First-principles data

DFT (r2SCAN) gives monoclinic CsKAgF6 (space group C2, No. 5) a distance to the next valence band of its spin of 1.17 eV and a distance to the valence top of the other spin of 1.03 eV. DFT (r2SCAN) predicts that hexagonal CaRh2Ga (space group P6_3/mmc, No. 194) has a volume of 17.4 Å³/atom. DFT (r2SCAN) predicts that tetragonal MnNi3 (space group I4/mmm, No. 139) has an elastic constant (C11) of 258 GPa, an elastic constant (C12) of 148 GPa, an elastic constant (C13) of 157 GPa, an elastic constant (C33) of 267 GPa, an elastic constant (C44) of 145 GPa and an elastic constant (C66) of 140 GPa. DFT (r2SCAN) gives cubic MgNiPdSn (space group F-43m, No. 216) an interband ε2 (3 eV) of 13 and an interband ε2 (5 eV) of 9.2. DFT (r2SCAN) gives CuAuF6 (space group P21/c) an effective density of valence states at 300 K of 3.6e+19 per cm³, a distance to the next valence band of its spin of 0.00 eV and a distance to the valence top of the other spin of 1.17 eV. DFT (r2SCAN) gives monoclinic Sn4Ge2Se3Te3 (space group P2/m, No. 10) ((001) biaxial strain, ε = -0.5%) an energy relative to the unstrained cell of 0.398 meV/atom and a mean in-plane stress, positive in tension of -0.406 GPa. DFT (r2SCAN) predicts that orthorhombic Sc4GaCBi (space group Cmcm, No. 63) has an interband ε2 (3 eV) of 13 and an interband ε2 (5 eV) of 8.5. r²SCAN+D3(BJ) gives the (010) facet of orthorhombic CdZnS2 (space group Pmc2_1, No. 26) (t_film = 20.6 Å) a surface ionization energy of 6.08 eV. r²SCAN+rVV10 predicts that monoclinic C6H4N10S2Zn (space group C2/c, No. 15) has a mean phonon frequency (Zn) of 184 cm-1, a mean phonon frequency (C) of 847 cm-1, a mean phonon frequency (N) of 702 cm-1, a mean phonon frequency (H) of 1643 cm-1 and a mean phonon frequency (S) of 222 cm-1. hybrid DFT (HSE06) gives (HXe)(BO) (space group R3m) a calculated least direct gap of 3.67 eV and a calculated band gap with spin-orbit coupling of 3.34 eV. r²SCAN + SOC predicts that monoclinic Ba2YAg5S6 (space group C2/m, No. 12) has a undoped conductivity over relaxation time (900 K) of 0.00022 ×10¹⁸ per Ω m s. r²SCAN + SOC predicts that tetragonal Zr5Mn4Pd (space group P4/mmm, No. 123) has an orbital moments (spins along c, Pd) of 0.004 μB and an orbital moments (spins along a, Pd) of 0.008 μB.